Computed values

| crystal | space group | theory | result |
|---|---|---|---|
| InGa3PSb3 | Pmm2 | PET-OMat-S (machine-learned potential) | unit-cell volume 232.5 Å³; number of formula units Z 1 |
| LaYIr2P2 | Imm2 | r²SCAN | unit-cell volume (Z = 2) 236.9 Å³; volume per atom 19.74 Å³ |
| Cd4ZnSTe4 | R3m | GGA-PBEsol | unit-cell volume (hexagonal axes) 926.8 Å³; number of formula units Z 3; volume per atom 30.89 Å³ |
| CaCuAl | P-62m | PET-MAD-S 1.6 (machine-learned potential) | unit-cell volume (9 atoms) 179.3 Å³; volume per atom 19.93 Å³ |
| bcc tantalum | - | GGA-PBEsol | unit-cell volume (2 atoms) 35.27 Å³ |
| ScAlN2 | P-4m2 | GGA-PBEsol | unit-cell volume 49.12 Å³; number of formula units Z 1; volume per atom 12.28 Å³ |
| L10 MnGa | P4/mmm | GGA-PBE | unit-cell volume 27.09 Å³; number of atoms in the cell 2 |
| MgHgZnP2 | I4_1/acd | r²SCAN | unit-cell volume 3405 Å³; number of formula units Z 32; volume per atom 21.28 Å³ |
| BaCdSbCl | P4/nmm | r²SCAN+rVV10 | unit-cell volume 238.6 Å³; number of formula units Z 2 |
| Ga6As3PSb2 | P1 | PET-OMat-S (machine-learned potential) | unit-cell volume (Z = 1) 302.6 Å³ |
| P2Se5 | P21/c | optB86b-vdW | unit-cell volume 722.1 Å³; number of formula units Z 4 |
| Sm2Fe15Si2 | R-3m | GGA-PBE | unit-cell volume (hexagonal axes) 759.2 Å³; number of atoms in the cell 57; volume per atom 13.32 Å³ |
| ilmenite-type zinc metatitanate | R-3 | MACE-MPA-0 (machine-learned potential) | unit-cell volume (hexagonal axes, 30 atoms) 321.9 Å³ |
| KCaRu4P4 | P4/mmm | r²SCAN | unit-cell volume (Z = 1) 181.0 Å³ |
| CaHfZr2N4 | Imma | r²SCAN | unit-cell volume 395.5 Å³; number of formula units Z 4; volume per atom 12.36 Å³ |
| Y2Pd4ZnGa3 | P-4m2 | r²SCAN | unit-cell volume (10 atoms) 181.6 Å³ |